Crystal, Space group, Theory, Remark, Result
triclinic Ba11Ta6S26, P1, r²SCAN+rVV10 shifted to the HSE06 gap, -, calculated absorption onset relative to the band gap 0.28 eV; direct-transition absorption onset at α = 10 × 10⁴ cm⁻¹ 2.39 eV; coefficient of direct absorption for 589 nm light 5.0 per μm; ideal solar cell efficiency for a 0.5 μm thick absorber with direct absorption only 24.0 %
rhombohedral gallium(II) sulfide, R-3m, r²SCAN+rVV10 shifted to the HSE06 gap, -, calculated absorption onset relative to the band gap 0.37 eV; direct-transition absorption onset at α = 10 × 10⁴ cm⁻¹ 3.83 eV; coefficient of direct absorption for 589 nm light 0.00 per μm; ideal solar cell efficiency for a 0.5 μm thick absorber with direct absorption only 6.6 %
monoclinic rhodium pentafluoride, C2/c, r²SCAN+rVV10 shifted to the HSE06 gap, -, calculated absorption onset relative to the band gap 0.01 eV; direct-transition absorption onset at α = 10 × 10⁴ cm⁻¹ 1.77 eV; coefficient of direct absorption for 589 nm light 0.18 per μm; ideal solar cell efficiency for a 0.5 μm thick absorber with direct absorption only 22.1 %
triclinic C30H26Cu3N4O10, P-1, r²SCAN+rVV10 shifted to the HSE06 gap, -, calculated absorption onset relative to the band gap 0.10 eV; direct-transition absorption onset at α = 10 × 10⁴ cm⁻¹ 2.86 eV; coefficient of direct absorption for 589 nm light 0.00 per μm; ideal solar cell efficiency for a 0.5 μm thick absorber with direct absorption only 16.2 %
Fr2NiVS4, Fddd, r²SCAN+rVV10 shifted to the HSE06 gap, -, calculated absorption onset relative to the band gap 0.04 eV; direct-transition absorption onset at α = 10 × 10⁴ cm⁻¹ 2.86 eV; coefficient of direct absorption for 589 nm light 7.9 per μm; ideal solar cell efficiency for a 0.5 μm thick absorber with direct absorption only 19.5 %
monoclinic HfSeS, P21/m, r²SCAN+rVV10 shifted to the HSE06 gap, -, calculated absorption onset relative to the band gap 0.90 eV; direct-transition absorption onset at α = 10 × 10⁴ cm⁻¹ 2.46 eV; coefficient of direct absorption for 589 nm light 0.31 per μm; ideal solar cell efficiency for a 0.5 μm thick absorber with direct absorption only 11.4 %
Cu2In2SeS3, C2, r²SCAN shifted to the HSE06 gap, -, calculated absorption onset relative to the band gap 0.04 eV; direct-transition absorption onset at α = 10 × 10⁴ cm⁻¹ 2.30 eV; coefficient of direct absorption for 589 nm light 8.6 per μm; ideal solar cell efficiency for a 0.5 μm thick absorber with direct absorption only 31.7 %
orthorhombic CdSbCl, Ima2, r²SCAN+rVV10 shifted to the HSE06 gap, -, calculated absorption onset relative to the band gap 0.12 eV; direct-transition absorption onset at α = 10 × 10⁴ cm⁻¹ 2.53 eV; coefficient of direct absorption for 589 nm light 6.2 per μm; ideal solar cell efficiency for a 0.5 μm thick absorber with direct absorption only 20.3 %
hexagonal RbAmO2(CO3), P63/mmc, r²SCAN shifted to the HSE06 gap, -, calculated absorption onset relative to the band gap 0.15 eV; direct-transition absorption onset at α = 10 × 10⁴ cm⁻¹ 2.59 eV; coefficient of direct absorption for 589 nm light 0.00 per μm; ideal solar cell efficiency for a 0.5 μm thick absorber with direct absorption only 9.4 %
Na2S5, Pba2, r²SCAN shifted to the HSE06 gap, -, calculated absorption onset relative to the band gap 0.17 eV; coefficient of direct absorption for 589 nm light 0.00 per μm; ideal solar cell efficiency for a 0.5 μm thick absorber with direct absorption only 8.0 %
rhombohedral Rb3Pm3PaS8, R-3m, r²SCAN+rVV10 shifted to the HSE06 gap, 4f levels left out, calculated absorption onset relative to the band gap 0.25 eV; direct-transition absorption onset at α = 10 × 10⁴ cm⁻¹ 4.52 eV; coefficient of direct absorption for 589 nm light 4.0 per μm; ideal solar cell efficiency for a 0.5 μm thick absorber with direct absorption only 16.8 %
Ga2SbP, P-4m2, r²SCAN+rVV10 shifted to the HSE06 gap, -, calculated absorption onset relative to the band gap 0.16 eV; direct-transition absorption onset at α = 10 × 10⁴ cm⁻¹ 2.28 eV; coefficient of direct absorption for 589 nm light 9.6 per μm; ideal solar cell efficiency for a 0.5 μm thick absorber with direct absorption only 24.5 %
PbGe2O6, P-31m, r²SCAN shifted to the HSE06 gap, -, calculated absorption onset relative to the band gap 0.13 eV; direct-transition absorption onset at α = 10 × 10⁴ cm⁻¹ 4.07 eV; coefficient of direct absorption for 589 nm light 2.2 per μm; ideal solar cell efficiency for a 0.5 μm thick absorber with direct absorption only 23.8 %
monoclinic Pb2BiFeO6, C2/m, r²SCAN+U shifted to the HSE06 gap, -, calculated absorption onset relative to the band gap 0.28 eV; direct-transition absorption onset at α = 10 × 10⁴ cm⁻¹ 2.62 eV; coefficient of direct absorption for 589 nm light 0.82 per μm; ideal solar cell efficiency for a 0.5 μm thick absorber with direct absorption only 17.0 %
monoclinic Cs3Ac2NpS6, C2/m, r²SCAN+rVV10 shifted to the HSE06 gap, -, calculated absorption onset relative to the band gap 0.05 eV; direct-transition absorption onset at α = 10 × 10⁴ cm⁻¹ 4.09 eV; coefficient of direct absorption for 589 nm light 0.00 per μm; ideal solar cell efficiency for a 0.5 μm thick absorber with direct absorption only 17.4 %
rhombohedral In2HfI6, R-3, r²SCAN+rVV10 shifted to the HSE06 gap, -, calculated absorption onset relative to the band gap 0.09 eV; direct-transition absorption onset at α = 10 × 10⁴ cm⁻¹ 2.60 eV; coefficient of direct absorption for 589 nm light 0.00 per μm; ideal solar cell efficiency for a 0.5 μm thick absorber with direct absorption only 10.8 %
orthorhombic AgTeO4, Cccm, r²SCAN shifted to the HSE06 gap, -, calculated absorption onset relative to the band gap 0.00 eV; direct-transition absorption onset at α = 10 × 10⁴ cm⁻¹ 1.78 eV; ideal solar cell efficiency for a 0.5 μm thick absorber with direct absorption only 28.2 %
rhombohedral Li2MnBr6, R-3, r²SCAN+U+rVV10 shifted to the HSE06 gap, -, calculated absorption onset relative to the band gap 0.33 eV; direct-transition absorption onset at α = 10 × 10⁴ cm⁻¹ 1.52 eV; coefficient of direct absorption for 589 nm light 28 per μm; ideal solar cell efficiency for a 0.5 μm thick absorber with direct absorption only 23.2 %
Sr3PdSi2, P21/c, r²SCAN shifted to the HSE06 gap, -, calculated absorption onset relative to the band gap 0.12 eV; direct-transition absorption onset at α = 10 × 10⁴ cm⁻¹ 0.71 eV; coefficient of direct absorption for 589 nm light 46 per μm; ideal solar cell efficiency for a 0.5 μm thick absorber with direct absorption only 2.4 %
YSeS, Immm, r²SCAN shifted to the HSE06 gap, -, calculated absorption onset relative to the band gap 0.73 eV; direct-transition absorption onset at α = 10 × 10⁴ cm⁻¹ 3.39 eV; coefficient of direct absorption for 589 nm light 1.2 per μm; ideal solar cell efficiency for a 0.5 μm thick absorber with direct absorption only 12.7 %
C26H16N4O4, P-1, r²SCAN+rVV10 shifted to the HSE06 gap, -, calculated absorption onset relative to the band gap 0.01 eV; direct-transition absorption onset at α = 10 × 10⁴ cm⁻¹ 2.87 eV; coefficient of direct absorption for 589 nm light 0.00 per μm; ideal solar cell efficiency for a 0.5 μm thick absorber with direct absorption only 14.0 %
rhombohedral Bi2TeS2, R-3m, r²SCAN shifted to the HSE06 gap with spin–orbit coupling, -, calculated absorption onset relative to the band gap 0.05 eV; direct-transition absorption onset at α = 10 × 10⁴ cm⁻¹ 1.25 eV; coefficient of direct absorption for 589 nm light 56 per μm; ideal solar cell efficiency for a 0.5 μm thick absorber with direct absorption only 22.4 %
Cd2O(OH)2, P-3m1, r²SCAN+rVV10 shifted to the HSE06 gap, -, calculated absorption onset relative to the band gap 0.16 eV; direct-transition absorption onset at α = 10 × 10⁴ cm⁻¹ 3.91 eV; coefficient of direct absorption for 589 nm light 0.00 per μm; ideal solar cell efficiency for a 0.5 μm thick absorber with direct absorption only 13.1 %
orthorhombic V(SO4)F3, Pbcn, r²SCAN+rVV10 shifted to the HSE06 gap, -, calculated absorption onset relative to the band gap 0.08 eV; direct-transition absorption onset at α = 10 × 10⁴ cm⁻¹ 2.28 eV; coefficient of direct absorption for 589 nm light 1.2 per μm; ideal solar cell efficiency for a 0.5 μm thick absorber with direct absorption only 19.1 %
monoclinic Ca3BiP, C2/m, r²SCAN+rVV10 shifted to the HSE06 gap, -, calculated absorption onset relative to the band gap 0.51 eV; direct-transition absorption onset at α = 10 × 10⁴ cm⁻¹ 2.11 eV; coefficient of direct absorption for 589 nm light 10 per μm; ideal solar cell efficiency for a 0.5 μm thick absorber with direct absorption only 18.6 %
triclinic Ag2PbRuCl8, P-1, r²SCAN+rVV10 shifted to the HSE06 gap, -, calculated absorption onset relative to the band gap 0.00 eV; direct-transition absorption onset at α = 10 × 10⁴ cm⁻¹ 0.94 eV; coefficient of direct absorption for 589 nm light 11 per μm; ideal solar cell efficiency for a 0.5 μm thick absorber with direct absorption only 29.6 %
rhombohedral MnCr2TiSe6, R3, r²SCAN shifted to the HSE06 gap, -, calculated absorption onset relative to the band gap 0.29 eV; direct-transition absorption onset at α = 10 × 10⁴ cm⁻¹ 0.91 eV; coefficient of direct absorption for 589 nm light 38 per μm; ideal solar cell efficiency for a 0.5 μm thick absorber with direct absorption only 13.4 %
monoclinic Ce3Sb2N2, C2/m, r²SCAN shifted to the HSE06 gap, -, calculated absorption onset relative to the band gap 0.31 eV; direct-transition absorption onset at α = 10 × 10⁴ cm⁻¹ 0.77 eV; coefficient of direct absorption for 589 nm light 56 per μm; ideal solar cell efficiency for a 0.5 μm thick absorber with direct absorption only 5.0 %
rhombohedral KRhF6, R-3m, r²SCAN shifted to the HSE06 gap, -, calculated absorption onset relative to the band gap 0.04 eV; direct-transition absorption onset at α = 10 × 10⁴ cm⁻¹ 2.09 eV; ideal solar cell efficiency for a 0.5 μm thick absorber with direct absorption only 7.3 %
AgGaSe2, P-4m2, r²SCAN+rVV10 shifted to the HSE06 gap, -, calculated absorption onset relative to the band gap 0.02 eV; direct-transition absorption onset at α = 10 × 10⁴ cm⁻¹ 2.35 eV; coefficient of direct absorption for 589 nm light 6.6 per μm; ideal solar cell efficiency for a 0.5 μm thick absorber with direct absorption only 29.6 %
rhombohedral indium oxide, R-3, r²SCAN shifted to the HSE06 gap, -, calculated absorption onset relative to the band gap 0.44 eV; direct-transition absorption onset at α = 10 × 10⁴ cm⁻¹ 3.89 eV; coefficient of direct absorption for 589 nm light 0.00 per μm; ideal solar cell efficiency for a 0.5 μm thick absorber with direct absorption only 3.4 %
monoclinic Pb3Te2At2, C2/m, r²SCAN shifted to the HSE06 gap with spin–orbit coupling, -, calculated absorption onset relative to the band gap 0.07 eV; direct-transition absorption onset at α = 10 × 10⁴ cm⁻¹ 1.36 eV; coefficient of direct absorption for 589 nm light 60 per μm; ideal solar cell efficiency for a 0.5 μm thick absorber with direct absorption only 19.6 %